Computed values

We ran r2SCAN on Hf2Zn3In3 (Pmmm) and found that its number of electrons in occupied 5p states per In atom is 2.5 and its occupied In 5p band center relative to the Fermi level is -3.70 eV.